DFT results

Compound  Symmetry  measured  Method  Formation energy from the elements [eV atom⁻¹]
monoclinic NbO2  No. 14  NbO2 (I41/a): formation enthalpy = -796.2 kJ/mol (298 K)  r2SCAN  -2.7
cubic CaLaAu2  No. 225  -  WC  -0.8
MoAgSi2  C2/m  -  r2SCAN  -0.1
Na2SrGeS4  R3c  -  PBE  -1.2